{"compound": "BₓGa₁₋ₓN (x = 0.923)", "space_group": "F4̄3m, no. 216", "system": "random alloy", "method": "r2SCAN", "volume [Å³/atom]": 6}
{"compound": "Y2NBi", "space_group": "P4/nmm", "method": "LDA", "volume [Å³/atom]": 22}
{"compound": "monoclinic AgNiPS₄", "space_group": "C2, no. 5", "method": "r²SCAN+rVV10", "enthalpy of formation [eV atom⁻¹]": -0.3}
{"compound": "orthorhombic MoIr₂Zn₂", "space_group": "Cmmm, no. 65", "method": "r2SCAN", "principal EFG component V_zz at the Zn site [×10²¹ V/m²]": -1.27, "Zn quadrupolar asymmetry parameter η_Q": 0.45}
{"compound": "orthorhombic MgAgAl", "space_group": "Imma, no. 74", "method": "r2SCAN", "CIE L*": 88, "CIE 1976 a* coordinate": 1, "colour coordinate b*": -1, "C* (CIELAB color)": 1}
{"compound": "rhombohedral La₃Rh₇Cu₂", "space_group": "R3̄m, no. 166", "method": "r2SCAN", "shear modulus [GPa]": 42.6, "elastic modulus [GPa]": 117, "Poisson's ratio (μ)": 0.37, "calculated density [g cm⁻³]": 9.93, "K [GPa]": 151, "universal anisotropy index A^U": 1.2}
{"compound": "Ni2O(SO4)", "space_group": "C2/m", "system": "at 300 K", "method": "r²SCAN+U", "median speed of heat-carrying phonons [km/s]": 3.0, "median phonon scattering time for heat-carrying modes [ps]": 3.3}
{"compound": "Y6Ge3S14", "space_group": "P3", "method": "r2SCAN", "elastic tensor component C11 [GPa]": 114, "elastic tensor component C12 [GPa]": 41.1, "elastic tensor component C13 [GPa]": 55.1, "elastic tensor component C33 [GPa]": 55.7, "elastic tensor component C44 [GPa]": 43.5, "elastic tensor component C14 [GPa]": 1.5}